At the SevenNet-0 (machine-learned potential) level, Ni7Al in Fm-3m shows a cell volume V of 346.4 Å³ and a number of atoms in the cell of 32.
At the DFT-PBEsol level, orthorhombic In3P2As in Imm2, No. 44 shows a cell volume V (12 atoms) of 315.7 Å³.
According to DFT-r2SCAN, Pd6As2P in P-62m has a cell volume V of 136.2 Å³, a number of atoms in the cell of 9 and a volume per atom of 15.13 Å³.
According to DFT-r2SCAN, orthorhombic La5Ge4 in Pnma, No. 62 has a cell volume V of 1043 Å³ and a number of formula units Z of 4.
At the GFN1-xTB (tight binding) level, orthorhombic Ge in Cmcm, No. 63 shows a cell volume V of 623.5 Å³ and a number of atoms in the cell of 24.
At the r2SCAN+rVV10 level, Li3Tl3Br10 in P-1 shows a cell volume V (Z = 1) of 445.4 Å³.
At the BEEF-vdW level, tetragonal ZnCdLa2Sb2O2 in P-4m2, No. 115 shows a cell volume V of 184.2 Å³ and a number of atoms in the cell of 8.
According to PET-MAD-S 1.6 (machine-learned potential), tetragonal Rb2PoI6 in I4/m, No. 87 has a cell volume V of 818.7 Å³, a number of atoms in the cell of 18 and a volume per atom of 45.48 Å³.